First-principles data

## amorphous Co83P17
DFT (r2SCAN) results
remark: a learned potential made the glass
vibrational entropy at 300 K: 3.42 k_B per atom
zero-point energy: 39.7 meV/atom

## Ta2Cu (I4/mmm)
DFT (r2SCAN) results
energy above hull: 79 meV/atom
cohesive energy: 6.53 eV/atom
states at Fermi level: 0.72 per eV per atom
unenhanced Sommerfeld coefficient: 5.10 mJ/(mol K²)
density: 14.77 g/cm³
formation energy with spin-orbit coupling: 0.073 eV/atom

## Sc12Fe6Bi (Im-3)
DFT (r2SCAN) results
energy above hull: 99 meV/atom
cohesive energy: 4.22 eV/atom
states at Fermi level: 0.94 per eV per atom
unenhanced Sommerfeld coefficient: 42.2 mJ/(mol K²)
density: 4.73 g/cm³
formation energy with spin-orbit coupling: -0.078 eV/atom

## Y2Ru3Pd (R-3m)
DFT (r2SCAN) results
energy above hull: 41 meV/atom
cohesive energy: 5.63 eV/atom
states at Fermi level: 0.48 per eV per atom
unenhanced Sommerfeld coefficient: 6.72 mJ/(mol K²)
density: 9.10 g/cm³

## Co3CuAl4 (P2/m), +3.6% uniaxial strain along [001]
PBEsol+DMFT results
electronic heat capacity coefficient γ: 14.328 mJ/(mol K²)

## Co2Ga2Se5 (P-3m1), at 1.5 GPa
PBEsol+DMFT results
electronic heat capacity coefficient γ: 43.569 mJ/(mol K²)

## CrRh2 (P63/mmc), +1% biaxial strain in the (11-20) plane
PBEsol+DMFT results
electronic heat capacity coefficient γ: 7.380 mJ/(mol K²)

## BaRh2In3 (Cmcm)
DFT (r2SCAN) results
energy above hull: 2 meV/atom
cohesive energy: 3.92 eV/atom
states at Fermi level: 0.45 per eV per atom
unenhanced Sommerfeld coefficient: 6.42 mJ/(mol K²)
density: 8.06 g/cm³

## amorphous tin-arsenic-antimony-tellurium (10 at.% Sn, 50 at.% As, 7 at.% Sb and 33 at.% Te)
r2SCAN+rVV10 results
remark: a learned potential made the glass
vibrational entropy at 300 K: 5.39 k_B per atom
zero-point energy: 22.0 meV/atom

## ZrV4Mo (F-43m)
DFT (r2SCAN) results
energy above hull: 86 meV/atom
cohesive energy: 4.98 eV/atom
states at Fermi level: 1.54 per eV per atom
unenhanced Sommerfeld coefficient: 21.72 mJ/(mol K²)
density: 7.10 g/cm³

## Y3Mg3Rh2Ir (P-62m)
DFT (r2SCAN) results
energy above hull: 13 meV/atom
cohesive energy: 4.61 eV/atom
states at Fermi level: 0.49 per eV per atom
unenhanced Sommerfeld coefficient: 10.44 mJ/(mol K²)
density: 6.62 g/cm³
formation energy with spin-orbit coupling: -0.660 eV/atom

## Ca3Y3AgS8 (R-3m)
DFT (r2SCAN) results
isochoric heat capacity (50 K): 98 J/(mol K)
isochoric heat capacity (100 K): 220 J/(mol K)
isochoric heat capacity (200 K): 321 J/(mol K)
isochoric heat capacity (298 K): 348 J/(mol K)
isochoric heat capacity (600 K): 368 J/(mol K)
isochoric heat capacity (1000 K): 372 J/(mol K)

## Sr18La2MgRu9O40 (C2/m)
DFT (r2SCAN) results
energy above hull: 16 meV/atom
cohesive energy: 5.49 eV/atom
states at Fermi level: 0.20 per eV per atom
unenhanced Sommerfeld coefficient: 32.2 mJ/(mol K²)
density: 5.94 g/cm³

## BaZr2O5 (C2/m)
DFT (r2SCAN) results
vibrational entropy (50 K): 18.4 J/(mol K)
vibrational entropy (100 K): 55.2 J/(mol K)
vibrational entropy (200 K): 127.2 J/(mol K)
vibrational entropy (298 K): 186.4 J/(mol K)
vibrational entropy (600 K): 309.6 J/(mol K)
vibrational entropy (1000 K): 407.2 J/(mol K)

## TlCuZrTeS2 (Cmcm)
r2SCAN+rVV10 results
energy above hull: 48 meV/atom
cohesive energy: 4.49 eV/atom
states at Fermi level: 0.07 per eV per atom
unenhanced Sommerfeld coefficient: 1.02 mJ/(mol K²)
density: 6.14 g/cm³
formation energy with spin-orbit coupling: -0.941 eV/atom

## amorphous Ga-Sn-O (cation ratio Ga:Sn = 60:40)
r2SCAN+rVV10 results
remark: a learned potential made the glass
vibrational entropy at 300 K: 2.31 k_B per atom
zero-point energy: 70.4 meV/atom

## L12 TiAl3 (Pm-3m)
r2SCAN, harmonic, at constant volume results
harmonic heat capacity at 298 K by r2SCAN: 87.2 J/(mol K)
experimental value: TiAl3 (I4/mmm): heat capacity = 98.38 J/(mol K) (298 K)

## HfSnSe (P4/nmm)
PET-OMAD-S (machine-learned potential) results
entropy at 298.15 K: 116.10 J/(mol K)

## BaSb (P-6m2)
r2SCAN+rVV10 results
vibrational entropy (50 K): 20.0 J/(mol K)
vibrational entropy (100 K): 46.4 J/(mol K)
vibrational entropy (200 K): 78.4 J/(mol K)
vibrational entropy (298 K): 97.8 J/(mol K)
vibrational entropy (600 K): 132.4 J/(mol K)
vibrational entropy (1000 K): 157.8 J/(mol K)

## Pd12PtBi3 (P4/mmm)
DFT (r2SCAN) results
energy above hull: 14 meV/atom
cohesive energy: 4.04 eV/atom
states at Fermi level: 0.36 per eV per atom
unenhanced Sommerfeld coefficient: 13.4 mJ/(mol K²)
density: 13.08 g/cm³
formation energy with spin-orbit coupling: -0.142 eV/atom

## amorphous Zn64Sn36 oxide
r2SCAN+rVV10 results
remark: a learned potential made the glass
vibrational entropy at 300 K: 2.63 k_B per atom
zero-point energy: 62.1 meV/atom

## Fr3KHg2F9 (P-3m1)
DFT (r2SCAN) results
energy above hull: 9 meV/atom
states at Fermi level: 0.20 per eV per atom
unenhanced Sommerfeld coefficient: 7.2 mJ/(mol K²)
density: 6.95 g/cm³
formation energy with spin-orbit coupling: -2.282 eV/atom

## Fe15Co (Pm-3m)
DFT (r2SCAN) results
isochoric heat capacity (50 K): 48 J/(mol K)
isochoric heat capacity (100 K): 189 J/(mol K)
isochoric heat capacity (200 K): 323 J/(mol K)
isochoric heat capacity (298 K): 362 J/(mol K)
isochoric heat capacity (600 K): 389 J/(mol K)
isochoric heat capacity (1000 K): 395 J/(mol K)

## V6MoRu5 (Cmmm)
DFT (r2SCAN) results
energy above hull: 7 meV/atom
cohesive energy: 5.74 eV/atom
states at Fermi level: 0.91 per eV per atom
unenhanced Sommerfeld coefficient: 25.8 mJ/(mol K²)
density: 9.27 g/cm³

## CoSn3 (I41/acd)
DFT (r2SCAN) results
energy above hull: 91 meV/atom
cohesive energy: 3.54 eV/atom
states at Fermi level: 0.31 per eV per atom
unenhanced Sommerfeld coefficient: 2.88 mJ/(mol K²)
density: 8.19 g/cm³
formation energy with spin-orbit coupling: 0.095 eV/atom

## Y6InP2S3 (C2/m)
DFT (r2SCAN) results
energy above hull: 81 meV/atom
cohesive energy: 5.40 eV/atom
states at Fermi level: 0.29 per eV per atom
unenhanced Sommerfeld coefficient: 8.2 mJ/(mol K²)
density: 4.80 g/cm³

## Sc8NiCu2 (C2/m)
DFT (r2SCAN) results
energy above hull: 19 meV/atom
cohesive energy: 4.25 eV/atom
states at Fermi level: 0.57 per eV per atom
unenhanced Sommerfeld coefficient: 14.6 mJ/(mol K²)
density: 4.10 g/cm³

## tristrontium aluminate (Sr3Al2O6) (I4/mmm)
DFT (r2SCAN) results
vibrational entropy (50 K): 9 J/(mol K)
vibrational entropy (100 K): 46 J/(mol K)
vibrational entropy (200 K): 134 J/(mol K)
vibrational entropy (298 K): 211 J/(mol K)
vibrational entropy (600 K): 378 J/(mol K)
vibrational entropy (1000 K): 513 J/(mol K)
experimental value: Sr3Al2O6 (Pa-3): standard entropy = 255.38 J/(mol K) (298 K)

## Sr3AlAs3 (Cmce)
r2SCAN+rVV10 results
vibrational entropy (50 K): 34.3 J/(mol K)
vibrational entropy (100 K): 100.8 J/(mol K)
vibrational entropy (200 K): 199.5 J/(mol K)
vibrational entropy (298 K): 263.9 J/(mol K)
vibrational entropy (600 K): 382.2 J/(mol K)
vibrational entropy (1000 K): 471.1 J/(mol K)

## BaRh4As12 (Im-3)
DFT (r2SCAN) results
energy above hull: 39 meV/atom
cohesive energy: 4.00 eV/atom
states at Fermi level: 0.45 per eV per atom
unenhanced Sommerfeld coefficient: 17.9 mJ/(mol K²)
density: 7.49 g/cm³

## rock-salt dysprosium phosphide (DyP)
r2SCAN, quasi-harmonic to first order, at constant pressure, with the electrons' part, if any results
heat capacity at constant pressure at 300 K by r2SCAN: 46.8 J/(mol K)

## ZrMoB3 (Cmcm)
DFT (r2SCAN) results
energy above hull: 65 meV/atom
cohesive energy: 6.76 eV/atom
states at Fermi level: 0.24 per eV per atom
unenhanced Sommerfeld coefficient: 2.85 mJ/(mol K²)
density: 7.11 g/cm³